DFT results

tetragonal RaFe2CmO5 [#123] by r2SCAN+U => energy above hull 22 meV/atom, states at Fermi level 0.06 per eV per atom, unenhanced Sommerfeld coefficient 0.18 ×10⁻⁴ k_B/K per atom, density 9.00 g/cm³, net moment 0.00 μB per formula unit, formation energy with spin-orbit coupling -2.450 eV/atom
B2 PdZn [Pm-3m] by r²SCAN => energy above hull 11 meV/atom, cohesive energy 3.37 eV/atom, states at Fermi level 0.39 per eV per atom, unenhanced Sommerfeld coefficient 1.82 mJ/(mol K²), density 10.25 g/cm³
tetragonal lanthanum nickel oxide (La16Ni8O33) [#82] by r2SCAN+U => energy above hull 15 meV/atom, states at Fermi level 0.04 per eV per atom, unenhanced Sommerfeld coefficient 5.7 mJ/(mol K²), density 6.99 g/cm³
monoclinic AsSSn3Te [#11] by r2SCAN+rVV10 => energy above hull 112 meV/atom, cohesive energy 3.36 eV/atom, states at Fermi level 0.31 per eV per atom, unenhanced Sommerfeld coefficient 4.38 mJ/(mol K²), density 5.34 g/cm³, formation energy with spin-orbit coupling -0.179 eV/atom